Computed values

## CdGa$_{2}$SnAs$_{4}$ (No. 121)
HSE06 results
calculated bandgap: 0.6 eV